Calculated properties

monoclinic C₁₀H₁₀N₂S₆Zn [C2/c, No. 15], vacancy on the zinc sublattice by r²SCAN+rVV10 with HSE06 band edges (remark: further charges may be stable) => acceptor ionization energy (0/-1) 2.82 eV, transition level ε(0/-1) measured down from the CBM 0.48 eV, transition level ε(-1/-2) measured from the VBM 3.04 eV, transition level ε(-1/-2) measured down from the CBM 0.26 eV
trigonal Sc₄In₂O₉ [P-3c1, No. 165], vacancy on the scandium sublattice, crystallographic site 4d, x/a = 1/3, y/b = 2/3, z/c = 0.31 by r²SCAN with HSE06 band edges => transition level ε(+3/+2) measured from the VBM 0.56 eV, transition level ε(+3/+2) measured down from the CBM 4.87 eV, transition level ε(+2/+1) measured from the VBM 1.22 eV, transition level ε(+2/+1) measured down from the CBM 4.20 eV, transition level ε(-2/-3) measured from the VBM 1.88 eV, transition level ε(-2/-3) measured down from the CBM 3.55 eV
BaAgAs [P63/mmc], interstitial H by HSE06 (remark: further charges may be stable) => transition level ε(+1/-1) measured from the VBM 0.01 eV, transition level ε(+1/-1) measured down from the CBM 0.67 eV
monoclinic ZrO2 [P21/c], F on O's site next to Sr on Zr's site by HSE06 (remark: the host may rearrange around F_O–Sr_Zr(+1)) => transition level ε(+1/-1) measured from the VBM 1.10 eV, transition level ε(+1/-1) measured down from the CBM 4.10 eV
rhombohedral RbZn₂(BO₃)Cl₂ [R32, No. 155], lithium dopant on a zinc site by DD-RSH-CAM (remark: further charges may be stable) => acceptor ionization energy (0/-1) 3.01 eV, transition level ε(0/-1) measured down from the CBM 5.71 eV
tetragonal MgZnSn₂As₄ [I-4, No. 82], oxygen dopant on an arsenic site by r²SCAN+rVV10 with HSE06 band edges (remark: further charges may be stable) => transition level ε(+1/-1) measured from the VBM 0.57 eV, transition level ε(+1/-1) measured down from the CBM 0.40 eV
orthorhombic InAsSe₃ [Cmc2₁, No. 36], magnesium dopant on an indium site by r²SCAN+rVV10 with HSE06 band edges => acceptor ionization energy (0/-1) 0.01 eV, transition level ε(0/-1) measured down from the CBM 1.21 eV
4H-SiC, sulfur dopant on a carbon site next to an oxygen dopant on a carbon site by HSE06 => transition level ε(+2/+1) measured from the VBM 2.71 eV, transition level ε(+2/+1) measured down from the CBM 0.43 eV, transition level ε(+1/0) measured from the VBM 2.85 eV, donor ionization energy (+1/0) 0.29 eV